* EuZnSn (space group Imm2, orthorhombic): r²SCAN+rVV10 unit cell volume (Z = 4) 295.0 Å³
* Ag5Cu (space group Amm2): GGA-PBEsol conventional cell volume (Z = 2) 190.6 Å³, volume per atom 15.88 Å³
* Na2Li2ZrO4 (space group C2/m, monoclinic): MACE-MPA-0+D3(BJ) (machine-learned potential) unit-cell volume 217.0 Å³, number of formula units Z 2, volume per atom 12.06 Å³
* BaNbP2 (space group R-3m): GGA-PBEsol unit cell volume (hexagonal axes) 259.2 Å³, number of atoms in the cell 12, volume per atom 21.60 Å³
* Mg2CdZnTe4 (space group Pm): PET-OMat-S (machine-learned potential) unit cell volume 269.6 Å³, number of formula units Z 1
* Ta3TiC4 (space group Pm-3m): MACE-MPA-0 (machine-learned potential) unit cell volume 87.32 Å³, number of atoms in the cell 8, volume per atom 10.92 Å³
* NaCuHfSe2S (space group Cmcm, orthorhombic): r²SCAN unit cell volume (Z = 4) 500.2 Å³, volume per atom 20.84 Å³
* sphalerite ZnTe: bond-order (force field) cell volume V 219.1 Å³, number of atoms in the cell 8
* Mg3Cd4Se7 (space group R3m, rhombohedral): HSE12 unit-cell volume (hexagonal axes, 42 atoms) 1165 Å³
* stishovite (SiO2): GGA-PBE unit cell volume 48.28 Å³, number of formula units Z 2
* Cs2TlFeF6 (space group Fm-3m, cubic): r²SCAN+U unit-cell volume 785.2 Å³, number of formula units Z 4, volume per atom 19.63 Å³
* Pb3Br4Cl10 (space group C2/m, monoclinic): r²SCAN+rVV10 cell volume V 1013 Å³, number of formula units Z 2
* BaTi4O6 (space group P4/mmm): r²SCAN cell volume (11 atoms) 132.4 Å³, volume per atom 12.04 Å³
* C26H8Cl2F14N2O4 (space group P-1, triclinic): rVV10 conventional cell volume 620.7 Å³, number of formula units Z 1, volume per atom 11.08 Å³
* γ′-GaSe: r²SCAN+D3(BJ) volume of the conventional unit cell (hexagonal axes) 295.2 Å³, number of formula units Z 6, volume per atom 24.60 Å³
* InHOSe (space group P2_1/m, monoclinic): MACE-MPA-0 (machine-learned potential) volume of the conventional unit cell (Z = 2) 143.7 Å³